Calculated properties

According to HSEsol+SOC, rhombohedral La4In3Ga intermetallic (space group R-3m) has a unit cell volume (hexagonal axes) of 692.5 Å³, a number of atoms in the cell of 24 and a volume per atom of 28.85 Å³.

At the PET-OMAD-S (machine-learned potential) level, rhombohedral SrCaPt3Zn intermetallic (space group R3m) shows a cell volume V (hexagonal axes, 18 atoms) of 336.8 Å³.

According to DFT-PBEsol, Na2ClBr (space group R-3m) has a volume of the unit cell (hexagonal axes) of 289.8 Å³, a number of formula units Z of 3 and a volume per atom of 24.15 Å³.

According to optB88-vdW, rhombohedral KLaTe2 (potassium lanthanum telluride) (space group R-3m) has a cell volume V (hexagonal axes, Z = 3) of 467.4 Å³.

According to rSCAN, cubic Li2AgAl intermetallic (space group F-43m) has a unit-cell volume (16 atoms) of 247.7 Å³ and a volume per atom of 15.48 Å³.

At the WC level, hexagonal CsBeAs (cesium beryllium arsenide) (space group P63/mmc) shows a unit-cell volume of 154.3 Å³ and a number of formula units Z of 2.

At the PET-OMat-S (machine-learned potential) level, Ti3Mo3C2N4 (space group P-3m1) shows a conventional cell volume (Z = 1) of 123.1 Å³.

At the PET-OMat-S (machine-learned potential) level, tetragonal NiCaGeH (space group P4/nmm) shows a unit cell volume of 122.9 Å³, a number of atoms in the cell of 8 and a volume per atom of 15.37 Å³.